DFT results

H2 Na1 Pt1 Rb1 (space group R3m) was studied in r²SCAN, where its unit-cell volume (hexagonal axes, Z = 3) equals 373.0 Å³. WMoNSi (space group Pmm2) was studied in vdW-DF2, where its unit-cell volume equals 55.29 Å³ and its number of atoms in the cell equals 4.